According to BLYP, TaPtCoZn (F-43m) (remark: not the ground state) has a net magnetic moment of 0.33 μB/atom.

According to r²SCAN, a chemically disordered alloy of Zn₀.₈₇₅Mg₀.₁₂₅GeO₃ (R3̄, No. 148) has a formation energy of -1.83 eV/atom.

According to r²SCAN, the Mn-Cu-Sn compound MnCu₄Sn (F4̄3m, No. 216) has a formation energy of -0.04 eV/atom.

According to r²SCAN, the Ti-Mo-Ga compound Ti₂MoGa₂ (C2/m, No. 12) has a volume of 15.6 Å³/atom.

At the HSE level, Ge17Se3 (Pmma) shows a formation energy of -0.05 eV/atom.

According to r²SCAN, Ca4HoO(BO3)3 (Cm) has an electronic permittivity of 3.03, an ionic permittivity of 7.14, a refractive index of 1.74, a birefringence of 0.038, a reflectance below the gap of 0.073 and an electronic polarisability of 21.3 Å³ per formula unit.

At the r2SCAN+rVV10 level, LaGaSe2 (Cm) shows an elastic constant (C44) of 39.9 GPa, an elastic constant (C55) of 35.9 GPa, an elastic constant (C66) of 51.6 GPa, an elastic constant (C15) of 0.7 GPa, an elastic constant (C25) of 0.9 GPa and an elastic constant (C35) of -1.4 GPa.

According to r2SCAN+rVV10, ZnSnSb₂(100) [I4̄2d]/CuInTe₂(001) [I4̄2d], fit 2 has a shortest distance across of 2.51 Å.

According to r²SCAN, RbTaWO6 (Ima2) (remark: without LO-TO splitting) has a highest zone-center phonon frequency of 973 cm-1.

At the r²SCAN level, Cs₃GdO₈P₂ (P2₁, No. 4) shows an elastic constant (C11) of 64.2 GPa, an elastic constant (C12) of 31.7 GPa, an elastic constant (C13) of 27.6 GPa, an elastic constant (C22) of 62.1 GPa, an elastic constant (C23) of 27.6 GPa and an elastic constant (C33) of 58.6 GPa.

According to r2SCAN+U, the cesium iron oxide Cs₄FeO₄ (P2₁/c, No. 14) has a shear modulus of 10.0 GPa, a Young's modulus of 26.3 GPa, a Poisson ratio of 0.32, a density of 5.01 g/cm³, a hydrostatic bulk modulus of 22.3 GPa and a universal anisotropy index of 1.1.

At the r²SCAN level, the W-Co compound WCo₃ (I4/mmm, No. 139) shows a shear modulus of 143 GPa, a Young's modulus of 366 GPa, a Poisson ratio of 0.27, a density of 13.1 g/cm³, a hydrostatic bulk modulus of 270 GPa and a universal anisotropy index of 0.79.

At the r²SCAN level, the Ca-Pd-Zn compound CaPd₂Zn₄ (P4₂/mnm, No. 136) shows a bulk modulus of 95 GPa.

According to r2SCAN+rVV10, vacancy-ordered double perovskite Br₆H₈N₂Te has a field gradient Vzz (Br) of 35.8 ×10²¹ V/m², a field gradient's asymmetry (Br) of 0.00, a quadrupole coupling size (Br) of 267 MHz and a highest NQR line (Br) of 133 MHz.

According to r²SCAN, the Ce-Ni-Zn compound CeNiZn (P6̄2m, No. 189) has a permittivity at 633 nm (ε1) of -3.0 and a permittivity at 633 nm (ε2) of 21.

At the r2SCAN+rVV10 level, a chemically disordered alloy of Pb₀.₂₅Sn₀.₇₅O (P4/nmm, No. 129) shows a volume of 17.9 Å³/atom.